Computed values

| Compound | Space group | Theory | Result |
|---|---|---|---|
| Lu2Mo3O12 (lutetium molybdate) | C2/c | HSE06 | electronic permittivity 4.02; refractive index 2.00; birefringence 0.054; reflectance below the gap 0.112; electronic polarisability 26.2 Å³ per formula unit |
| C9H8MnO8 | P-1 | r2SCAN+rVV10 | elastic constant (C45) -3.5 GPa; elastic constant (C46) 0.3 GPa; elastic constant (C56) 1.7 GPa |